Simulation summary

orthorhombic sodium tantalum nitride (NaTaN₂) in Pmmn by r²SCAN+rVV10 -> ρ_calc 8.25 g cm⁻³, cohesive energy 5.88 eV atom⁻¹
tetragonal TiSc₃O₂N₂ in P4/mmm, non-spin-polarized by r2SCAN meta-GGA -> ρ_calc 4.71 g cm⁻³, cohesive energy 6.61 eV atom⁻¹, density of states at the Fermi level 0.374 per eV per atom